Computed values

DFT-PBEsol gives FeCoPt (P6₃/mmc) (at 4.5 gigapascals) (remark: doubtful) a magnetocrystalline anisotropy energy E_MCA (positive favors an easy axis) of -2.755 meV per atom and a K_u of -36.09 MJ/m³.